Calculated properties

With HISS+SOC, we obtain for Ca₂HgSi (Fm3̄m, no. 225) a volume of the unit cell of 402.1 Å³ and a number of formula units Z of 4.
With PBEsol, we obtain for Ta₄Cr₃WN₄ (I4mm, no. 107) a unit cell volume (24 atoms) of 269.2 Å³.
Calculations on YbPbS₂ (R3̄m, no. 166) with PBEsol yield a unit cell volume (hexagonal axes) of 283.9 Å³ and a number of atoms in the cell of 12.
Calculations on CaFe₂Si₂N (I4/mmm, no. 139) with HSE06 yield a cell volume of 170.8 Å³, a number of formula units Z of 2 and a volume per atom of 14.24 Å³.
Calculations on Lu₅Sn₃ (P6₃/mcm, no. 193) with PBE+D3 yield a unit-cell volume of 409.1 Å³ and a number of formula units Z of 2.
With r2SCAN+D3(BJ), we obtain for Pd₃TaTeSe₇ (Pm, no. 6) a cell volume V of 261.1 Å³, a number of atoms in the cell of 12 and a volume per atom of 21.76 Å³.
Calculations on NbRuSi (I4mm) with PBEsol yield a unit cell volume of 85.03 Å³, a number of formula units Z of 2 and a volume per atom of 14.17 Å³.
Calculations on Sn₃SeTe₂ (C2/m, no. 12) with PBEsol yield a unit-cell volume (Z = 4) of 704.8 Å³.